Computed values

crystal & symmetry & system & theory & Drude plasma energy at the r2SCAN level, with any correction for the spin-orbit interaction [eV] \\
\hline
Ta5B6 & No. 65 & - & the bands' velocities (r2SCAN, with PBEsol's spin-orbit correction) & 4.99 \\
Pd6AuSb & Fm-3m & spin-orbit: if heavy & the bands' velocities (r2SCAN, with PBEsol's spin-orbit correction) & 2.75 \\
ScHfN2 & No. 166 & - & the bands' velocities (r2SCAN, with PBEsol's spin-orbit correction) & 6.74 \\
TaNbSe & No. 129 & - & the bands' velocities (r2SCAN, with PBEsol's spin-orbit correction) & 2.89 \\